Formula; Symmetry; Functional; Volume of the conventional unit cell (Z = 1) [Å³]
HfTa2SiC4; P3m1; PET-OMAD-S (machine-learned potential); 107.7